{"compound": "tetragonal GeTe₂", "space_group": "I4̄2d", "method": "r²SCAN+rVV10 and r²SCAN", "peak center of the strongest Raman line [1/cm]": 125, "percentage of the total Raman spectral area in the strongest line": 77, "Raman scattering efficiency S of the strongest mode [×10⁻⁹ per cm per sr]": 77000, "total Raman scattering efficiency [×10⁻⁹ per cm per sr]": 100000, "mean ε∞": 10.90}
{"compound": "tetragonal SrMgAgAu₂", "space_group": "I4̄m2", "method": "r²SCAN", "R at λ = 450 nm [%]": 65, "R at λ = 550 nm [%]": 70, "R at λ = 633 nm [%]": 64, "R at λ = 650 nm [%]": 66}
{"compound": "orthorhombic Ca₂MgBiSb", "space_group": "Cmc2₁", "method": "r²SCAN shifted to the HSE06 gap+SOC", "na(589 nm)": 4.19, "refractive index along the b axis at 589 nm": 4.34, "refractive index along the c axis at 589 nm": 4.01}
{"compound": "Nb6MnRh", "space_group": "Pm-3", "method": "r²SCAN", "heat of formation [eV atom⁻¹]": -0.17}
{"compound": "trigonal Sr₂LaTe₃", "space_group": "P3̄m1", "method": "r²SCAN+rVV10", "Im ε_inter at ħω = 3 eV": 2.4, "Im ε_inter at ħω = 5 eV": 7.4}
{"compound": "La(CO3)F", "space_group": "P-62m", "system": "O vacancy, site 3g at 0.42 0 0.5", "method": "r²SCAN with HSE06 band edges", "remark": "The perfect crystal gains by a distortion that a defect or a carrier set off in another calculation, so it is probably unstable at 0 K, and these numbers are for the undistorted form", "zero-phonon line for electron capture in charge state +1 [eV]": 4.07, "relaxation energy for electron capture in charge state +1 [eV]": 1.83, "mean phonon energy ħω for electron capture at q = +1 [meV]": 96, "classical barrier for nonradiative electron capture in the +1 charge state [eV]": 0.68, "vertical emission energy for radiative electron capture by the +1 state [eV]": 2.24, "emission FWHM at 300 K for electron capture in charge state +1 [eV]": 1.01}
{"compound": "rhombohedral Hf₃S₂SeTe₃", "space_group": "R3", "method": "rev-vdW-DF2", "heat of formation [eV atom⁻¹]": -1.32}
{"compound": "tetragonal SrSiAs₂", "space_group": "I4̄2d", "method": "r²SCAN+rVV10 and r²SCAN", "wavenumber of the most intense infrared band [1/cm]": 407, "band strength A of the most intense IR absorption [km/mol]": 497, "sum of IR intensities [km/mol]": 1305, "highest polar longitudinal optical phonon frequency [1/cm]": 429}
{"compound": "tetragonal CaRh₂Ga₂B", "space_group": "P4/mmm", "method": "r²SCAN", "Im ε_inter at ħω = 3 eV": 11, "Im ε_inter at ħω = 5 eV": 7.0}
{"compound": "trigonal SrLaCu₂Si₂", "space_group": "P3̄m1", "method": "r²SCAN", "shear modulus [GPa]": 42.2, "elastic modulus [GPa]": 106, "ν": 0.26, "ρ [g/cm3]": 5.13, "bulk modulus [GPa]": 71.7, "universal anisotropic index": 0.06}
{"compound": "trigonal Cu₂₀Zn₃Be₇O₄₀", "space_group": "P3m1", "method": "r²SCAN", "ρ [g/cm3]": 5.61, "signed distance to the hull of all other phases (positive above) [meV/atom]": 73, "cohesive energy [eV atom⁻¹]": 4.29}
{"compound": "orthorhombic Sc₅Au₂Si₂", "space_group": "Cmce", "method": "r²SCAN", "Sc 3d contribution to N(EF) in states per eV per Sc atom": 0.87, "Au 5d contribution to N(EF) in states per eV per Au atom": 0.065, "Si 3p contribution to N(EF) in states per eV per Si atom": 0.21}
{"compound": "tetragonal AgHg₂AlS₄", "space_group": "I4̄2m", "system": "N atom occupying a S lattice site, in the growth environment that most promotes this defect", "method": "r²SCAN with HSE06 band edges", "ΔEf(q = +1) with the Fermi energy at the VBM [eV]": 3.34, "ΔEf(q = 0) with the Fermi energy at the VBM [eV]": 3.68, "ΔEf(q = -1) with the Fermi energy at the VBM [eV]": 4.22}
{"compound": "tetragonal U₂ReGe₁₀", "space_group": "P4/mmm", "method": "r²SCAN", "max. atomic moment [Bohr magnetons]": 2.05, "magnetic polarization J [T]": 0.00, "abs(P(EF)) [%]": 0.00, "energy gain of the FM state over the most stable alternative spin configuration [meV per magnetic atom]": -27}
{"compound": "trigonal CsErSnI₆", "space_group": "P312", "method": "r²SCAN+rVV10", "principal component of the electric field gradient at the iodine site [×10²¹ V/m²]": -17.6, "ηQ(I)": 0.57, "magnitude of CQ(I) [MHz]": 293, "highest NQR transition frequency for I [MHz]": 83.1}
{"compound": "Ag2NiAlF7", "space_group": "Imma", "method": "HSE06", "high-frequency dielectric constant ε∞": 2.42, "n": 1.55, "birefringence": 0.010, "reflectivity below the band gap": 0.047, "electronic dipole polarizability [Å³ per formula unit]": 10.5}